First-principles data

crystal  symmetry  functional  result
InBaSbF  P4/nmm, #129  r2SCAN+rVV10  unit cell volume 213.6 Å³; number of formula units Z 2
CoTi$_{4}$Zr  P4/mmm, #123  SevenNet-l3i5 (machine-learned potential)  unit cell volume 103.9 Å³; number of atoms in the cell 6
alpha-ThSi2-type lanthanum disilicide  -  DFT (r2SCAN)  unit cell volume (Z = 4) 262.3 Å³
carbon tetraiodide  Cmc2$_{1}$, #36  SevenNet-0+D3(BJ) (machine-learned potential)  volume of the unit cell (20 atoms) 681.8 Å³; volume per atom 34.09 Å³